First-principles data

Calculations on Cu2RuW in Cmcm, no. 63 with r2SCAN meta-GGA yield a cell volume V (Z = 4) of 211.2 Å³ and a volume per atom of 13.20 Å³.